Calculated properties

[DFT-LDA] Rb2Ga2SiGe in P-6m2: unit cell volume (6 atoms) = 167.6 Å³
[r2SCAN meta-GGA] Ti2Pd2Pb in P4/mbm: unit cell volume = 175.5 Å³, number of atoms in the cell = 10
[vdW-DF-cx] Ba4SbTe2Cl in I4/mmm: unit cell volume (Z = 2) = 652.9 Å³
[r2SCAN meta-GGA] In3C2 in P-1: unit cell volume (80 atoms) = 1631 Å³
[DFT (PBEsol)] Al5N4P in I-4m2: unit cell volume = 240.5 Å³, number of formula units Z = 2
[r2SCAN meta-GGA] CaRu2C2 in I4/mmm: unit cell volume = 142.5 Å³, number of formula units Z = 2
[SevenNet-0 (machine-learned potential)] TaNbP2 in Imm2: unit cell volume = 128.6 Å³, number of atoms in the cell = 8
[DFT (PBE)] Mn2NH in R-3m: unit cell volume (hexagonal axes) = 91.52 Å³, number of formula units Z = 3
[r2SCAN meta-GGA] ZnPbP2 in P-4m2: unit cell volume (Z = 1) = 95.46 Å³
[DFT (PBEsol)] Fe4CoB3 in I4/mcm: unit cell volume = 269.1 Å³, number of atoms in the cell = 32, volume per atom = 8.410 Å³
[SevenNet-l3i5 (machine-learned potential)] K2TaNbS6 in P4/mmm: unit cell volume = 230.9 Å³, number of atoms in the cell = 10
[r2SCAN meta-GGA] Ni2InBi3 in P42/mcm: unit cell volume = 275.8 Å³, number of formula units Z = 2, volume per atom = 22.99 Å³